Calculated properties

Q: What does HSE06 with spin–orbit coupling give for n-type carriers in BaCuScSe3 (Cmcm)?
A: The Seebeck coefficient S at T = 600 K and doping concentration 1e+18 cm⁻³ is -528 μV K⁻¹, the Seebeck coefficient S at T = 600 K and doping concentration 1e+19 cm⁻³ is -332 μV K⁻¹, the Seebeck coefficient S at T = 600 K and doping concentration 1e+20 cm⁻³ is -152 μV K⁻¹ and the Seebeck coefficient S at T = 600 K and doping concentration 1e+21 cm⁻³ is -47 μV K⁻¹.

Q: What does HSE06 with spin–orbit coupling give for electrons in Y3Ag3TiS8 (R-3m)?
A: The Seebeck coefficient S at T = 600 K and doping concentration 1e+18 cm⁻³ is -772 μV K⁻¹, the Seebeck coefficient S at T = 600 K and doping concentration 1e+19 cm⁻³ is -573 μV K⁻¹, the Seebeck coefficient S at T = 600 K and doping concentration 1e+20 cm⁻³ is -375 μV K⁻¹ and the Seebeck coefficient S at T = 600 K and doping concentration 1e+21 cm⁻³ is -178 μV K⁻¹.

Q: What does hybrid DFT (HSE06) give for p-type transport in NdRh3C (Pm-3m)?
A: The Seebeck coefficient S at T = 600 K and doping concentration 1e+18 cm⁻³ is -8 μV K⁻¹, the Seebeck coefficient S at T = 600 K and doping concentration 1e+19 cm⁻³ is -8 μV K⁻¹, the Seebeck coefficient S at T = 600 K and doping concentration 1e+20 cm⁻³ is -8 μV K⁻¹ and the Seebeck coefficient S at T = 600 K and doping concentration 1e+21 cm⁻³ is 2 μV K⁻¹.

Task: estimate the r2SCAN with spin–orbit coupling result for n-type carriers in Li3BP2O8 (P-1).
Answer: Seebeck coefficient S at T = 600 K and doping concentration 1e+18 cm⁻³ -521 μV K⁻¹, Seebeck coefficient S at T = 600 K and doping concentration 1e+19 cm⁻³ -325 μV K⁻¹ and Seebeck coefficient S at T = 600 K and doping concentration 1e+20 cm⁻³ -145 μV K⁻¹

Task: estimate the HSE06 with spin–orbit coupling result for p-type transport in BN (P6_3/mmc).
Answer: Seebeck coefficient S at T = 600 K and doping concentration 1e+18 cm⁻³ 629 μV K⁻¹, Seebeck coefficient S at T = 600 K and doping concentration 1e+19 cm⁻³ 432 μV K⁻¹, Seebeck coefficient S at T = 600 K and doping concentration 1e+20 cm⁻³ 239 μV K⁻¹ and Seebeck coefficient S at T = 600 K and doping concentration 1e+21 cm⁻³ 86 μV K⁻¹

Q: What does HSE06 with spin–orbit coupling give for n-type carriers in ordered Mg0.5Zn0.5S (P-4m2)?
A: The Seebeck coefficient S at T = 600 K and doping concentration 1e+18 cm⁻³ is -398 μV K⁻¹, the Seebeck coefficient S at T = 600 K and doping concentration 1e+19 cm⁻³ is -208 μV K⁻¹ and the Seebeck coefficient S at T = 600 K and doping concentration 1e+20 cm⁻³ is -68 μV K⁻¹.

Task: estimate the r2SCAN with spin–orbit coupling result for p-type transport in Ba2CaP2 (P2_1/c).
Answer: Seebeck coefficient S at T = 600 K and doping concentration 1e+18 cm⁻³ 739 μV K⁻¹, Seebeck coefficient S at T = 600 K and doping concentration 1e+19 cm⁻³ 541 μV K⁻¹, Seebeck coefficient S at T = 600 K and doping concentration 1e+20 cm⁻³ 343 μV K⁻¹ and Seebeck coefficient S at T = 600 K and doping concentration 1e+21 cm⁻³ 146 μV K⁻¹

Task: estimate the HSE06 with spin–orbit coupling result for n-type carriers in ordered In0.25Al0.75BO3 (R32).
Answer: Seebeck coefficient S at T = 600 K and doping concentration 1e+18 cm⁻³ -511 μV K⁻¹, Seebeck coefficient S at T = 600 K and doping concentration 1e+19 cm⁻³ -315 μV K⁻¹ and Seebeck coefficient S at T = 600 K and doping concentration 1e+20 cm⁻³ -137 μV K⁻¹

Task: estimate the HSE06 with spin–orbit coupling result for p-type transport in KMgSb (P4/nmm).
Answer: Seebeck coefficient S at T = 600 K and doping concentration 1e+18 cm⁻³ 580 μV K⁻¹, Seebeck coefficient S at T = 600 K and doping concentration 1e+19 cm⁻³ 383 μV K⁻¹, Seebeck coefficient S at T = 600 K and doping concentration 1e+20 cm⁻³ 196 μV K⁻¹ and Seebeck coefficient S at T = 600 K and doping concentration 1e+21 cm⁻³ 73 μV K⁻¹

Task: estimate the r2SCAN with spin–orbit coupling result for n-type carriers in NaCu2NbS4 (Ama2).
Answer: Seebeck coefficient S at T = 600 K and doping concentration 1e+18 cm⁻³ -718 μV K⁻¹, Seebeck coefficient S at T = 600 K and doping concentration 1e+19 cm⁻³ -520 μV K⁻¹, Seebeck coefficient S at T = 600 K and doping concentration 1e+20 cm⁻³ -323 μV K⁻¹ and Seebeck coefficient S at T = 600 K and doping concentration 1e+21 cm⁻³ -137 μV K⁻¹

Task: estimate the r2SCAN with spin–orbit coupling result for p-type transport in ordered In0.5Ga1.5O3 (P-1) (remark: The holes are so heavy that they may hop rather than move in bands, which the calculation assumes).
Answer: Seebeck coefficient S at T = 600 K and doping concentration 1e+18 cm⁻³ 836 μV K⁻¹, Seebeck coefficient S at T = 600 K and doping concentration 1e+19 cm⁻³ 638 μV K⁻¹, Seebeck coefficient S at T = 600 K and doping concentration 1e+20 cm⁻³ 439 μV K⁻¹ and Seebeck coefficient S at T = 600 K and doping concentration 1e+21 cm⁻³ 239 μV K⁻¹

Q: What does r2SCAN with spin–orbit coupling give for n-type carriers in Ba3B2N4 (P2_12_12_1)?
A: The Seebeck coefficient S at T = 600 K and doping concentration 1e+18 cm⁻³ is -614 μV K⁻¹, the Seebeck coefficient S at T = 600 K and doping concentration 1e+19 cm⁻³ is -416 μV K⁻¹, the Seebeck coefficient S at T = 600 K and doping concentration 1e+20 cm⁻³ is -220 μV K⁻¹ and the Seebeck coefficient S at T = 600 K and doping concentration 1e+21 cm⁻³ is -60 μV K⁻¹.

Task: estimate the r2SCAN with spin–orbit coupling result for n-type carriers in Sr4Ta2O9 (P6_3/m).
Answer: Seebeck coefficient S at T = 600 K and doping concentration 1e+18 cm⁻³ -628 μV K⁻¹, Seebeck coefficient S at T = 600 K and doping concentration 1e+19 cm⁻³ -431 μV K⁻¹, Seebeck coefficient S at T = 600 K and doping concentration 1e+20 cm⁻³ -241 μV K⁻¹ and Seebeck coefficient S at T = 600 K and doping concentration 1e+21 cm⁻³ -92 μV K⁻¹

Task: estimate the HSE06 with spin–orbit coupling result for p-type transport in ordered Ba0.5Sr0.5HfO3 (I-42m).
Answer: Seebeck coefficient S at T = 600 K and doping concentration 1e+18 cm⁻³ 815 μV K⁻¹, Seebeck coefficient S at T = 600 K and doping concentration 1e+19 cm⁻³ 617 μV K⁻¹, Seebeck coefficient S at T = 600 K and doping concentration 1e+20 cm⁻³ 418 μV K⁻¹ and Seebeck coefficient S at T = 600 K and doping concentration 1e+21 cm⁻³ 223 μV K⁻¹

Q: What does r2SCAN with spin–orbit coupling give for holes in In3AlSb4 (P-43m) (remark: The undoped crystal's own electrons and holes change the coefficient by 10 μV/K or more up to 10¹⁸ per cm³ at 600 K and up to 10¹⁹ at 900 K, and the second set's often at heavier doping and lower temperature too. Those values, of which some even have their sign reversed, hang on the gap, and on giving electrons and holes the same relaxation time. r2SCAN usually makes a gap too narrow. HSE06 gives these bands a gap of 0.60 eV)?
A: The Seebeck coefficient S at T = 600 K and doping concentration 1e+18 cm⁻³ is 436 μV K⁻¹, the Seebeck coefficient S at T = 600 K and doping concentration 1e+19 cm⁻³ is 322 μV K⁻¹, the Seebeck coefficient S at T = 600 K and doping concentration 1e+20 cm⁻³ is 149 μV K⁻¹ and the Seebeck coefficient S at T = 600 K and doping concentration 1e+21 cm⁻³ is 57 μV K⁻¹.

Q: What does r2SCAN with spin–orbit coupling give for p-type transport in BaCu2SnSeS3 (P1) (remark: The undoped crystal's own electrons and holes change the coefficient by 10 μV/K or more up to 10¹⁸ per cm³ at 900 K, and the second set's often at heavier doping and lower temperature too. Those values hang on the gap, and on giving electrons and holes the same relaxation time. r2SCAN usually makes a gap too narrow. HSE06 gives these bands a gap of 1.97 eV)?
A: The Seebeck coefficient S at T = 600 K and doping concentration 1e+18 cm⁻³ is 723 μV K⁻¹, the Seebeck coefficient S at T = 600 K and doping concentration 1e+19 cm⁻³ is 525 μV K⁻¹, the Seebeck coefficient S at T = 600 K and doping concentration 1e+20 cm⁻³ is 330 μV K⁻¹ and the Seebeck coefficient S at T = 600 K and doping concentration 1e+21 cm⁻³ is 153 μV K⁻¹.